First-principles data

MgIn2SnAs4 (magnesium indium tin arsenide) (space group I-42m, #121), evaluated at temperature T = 300 K / r²SCAN+rVV10 / cubic-to-harmonic force ratio in percent at classical thermal displacements 18 / percentage contribution of four-phonon processes to the scattering of heat-carrying phonons 14 / percentage of κ_lat carried by phonon coherences 1
GdCuO2 (space group R-3m), at 300 K / r2SCAN / cubic-to-harmonic force ratio in percent at classical thermal displacements 20 / percentage contribution of four-phonon processes to the scattering of heat-carrying phonons 17 / percentage of κ_lat carried by phonon coherences 1
BaAuO2 (space group C2/m), at 300 K / r2SCAN / cubic-to-harmonic force ratio in percent at classical thermal displacements 20 / percentage contribution of four-phonon processes to the scattering of heat-carrying phonons 10 / percentage of κ_lat carried by phonon coherences 5
La2BiInO7 (lanthanum bismuth indium oxide) (space group Imma, #74), evaluated at temperature T = 300 K / r2SCAN / cubic-to-harmonic force ratio in percent at classical thermal displacements 16 / percentage contribution of four-phonon processes to the scattering of heat-carrying phonons 8 / percentage of κ_lat carried by phonon coherences 9